Computed values

ZnWO4 in P2/c | r²SCAN | calculated smallest direct gap: 3.279 eV
chalcopyrite CuBSe$_{2}$ in I$\bar{4}$2d, tetragonal | SCAN | calculated smallest direct gap: 1.705 eV
hexagonal Ba$_{2}$Li$_{2}$PSb in P$\bar{6}$m2, hexagonal | HSE06 | calculated smallest direct gap: 1.385 eV
(110) monoclinic Ir$_{3}$Ba$_{2}$O$_{8}$ surface in C2/m, monoclinic, film thickness 11.1 Å | HSE06 | calculated smallest direct gap: 0.531 eV
cubic OsTaLiSi in F$\bar{4}$3m, cubic | PBE0 | calculated smallest direct gap: 3.024 eV
γ-magnesium hydride in Pbcn, orthorhombic, uniaxial [010] strain of +0.8% | TM | calculated smallest direct gap: 4.065 eV
Ge$_{2}$Bi$_{2}$Se$_{5}$, free-standing 2D crystal | sX-LDA | calculated smallest direct gap: 1.021 eV
orthorhombic H$_{5}$NCl$_{2}$ in Imm2, orthorhombic, at 2 GPa | r²SCAN+D4 | calculated smallest direct gap: 6.419 eV